| formula | space group | functional | theoretical smallest direct gap [eV] | theoretical E_gap with SO coupling [eV] | theoretical minimum vertical band gap in the presence of SOC [eV] |
|---|---|---|---|---|---|
| LiTl(CO₃)₂ | R3̄, no. 148 | HSE06 | 4.37 | 3.45 | 4.38 |